Computed values

At the PET-MAD-S 1.6 (machine-learned potential) level, Ba4Au3 [P-1] shows a unit cell volume of 292.3 Å³, a number of formula units Z of 1 and a volume per atom of 41.76 Å³.

At the PET-OMat-S (machine-learned potential) level, Pb₃S₂Se [Immm] shows a volume of the conventional unit cell (Z = 2) of 336.8 Å³.

According to SevenNet-l3i5 (machine-learned potential), Mn₄Ga₂GeC [P-3m1] has a volume of the unit cell of 100.1 Å³ and a number of formula units Z of 1.

According to PBEsol, NbMoRhAl [P4mm] has a unit cell volume (Z = 1) of 60.66 Å³.

At the MACE-MPA-0 (machine-learned potential) level, CaCdNi₅Zn₅ [P3m1] shows a unit cell volume of 180.3 Å³ and a number of formula units Z of 1.

At the LDA level, InGaAlN₃ [P2₁] shows a volume of the unit cell (12 atoms) of 142.9 Å³.

According to PBEsol, CsRbK₂Pt₂Te₄ [C2] has a volume of the conventional unit cell of 677.3 Å³ and a number of formula units Z of 2.

At the r²SCAN level, K₂BeC₄ [I-42d] shows a volume of the conventional unit cell (28 atoms) of 496.4 Å³ and a volume per atom of 17.73 Å³.

At the PET-OMat-S (machine-learned potential) level, SrMn2O4 [C2/c] shows a cell volume (Z = 4) of 372.4 Å³ and a volume per atom of 13.30 Å³.

According to r2SCAN+rVV10, C₁₀H₁₀N₄PtS₄ [P-1] has a cell volume (58 atoms) of 699.5 Å³.

At the PET-OMat-S (machine-learned potential) level, TlInSn2Bi2 [P1] shows a conventional cell volume (24 atoms) of 727.3 Å³.

According to SevenNet-0 (machine-learned potential), Zn₃S₂Te [P3m1] has a cell volume V of 139.0 Å³ and a number of formula units Z of 1.

At the r2SCAN+rVV10 level, CsPt₂Bi₂ [C2/m] shows a volume of the unit cell (Z = 2) of 302.3 Å³.

At the r2SCAN+U level, Ba₄Mn₂Nb₂O₁₁ [I4/mmm] shows a cell volume V (38 atoms) of 557.5 Å³ and a volume per atom of 14.67 Å³.

At the WC level, A15 V₃Au shows a unit cell volume of 112.4 Å³ and a number of atoms in the cell of 8.

At the r²SCAN level, LuY₂C₆ [I4/mmm] shows a volume of the unit cell (18 atoms) of 243.5 Å³ and a volume per atom of 13.53 Å³.

At the PBEsol level, IrCo₂ [C2/m] shows a unit cell volume (Z = 4) of 140.6 Å³.

According to r2SCAN+rVV10, Ca2SnO4 [Pbam] has a unit cell volume of 180.5 Å³ and a number of formula units Z of 2.

According to PBEsol, MgCrO4 [P21/c] has a unit-cell volume (Z = 4) of 579.6 Å³.

At the r²SCAN level, Y₂MgPt₄Ga₃ [P-4m2] shows a unit cell volume of 185.4 Å³ and a number of atoms in the cell of 10.

At the r²SCAN level, CuGaSTe [I2₁2₁2₁] shows a volume of the conventional unit cell of 363.8 Å³ and a number of formula units Z of 4.

According to r²SCAN, GdPdZn [P-62m] has a volume of the unit cell of 178.7 Å³ and a number of formula units Z of 3.

According to r2SCAN+rVV10, SnMo2Se4Te2 [P3m1] has a volume of the conventional unit cell (9 atoms) of 222.0 Å³ and a volume per atom of 24.67 Å³.

At the PBEsol level, MnNi₃Al₄ [P4/mmm] shows a conventional cell volume (Z = 1) of 95.51 Å³.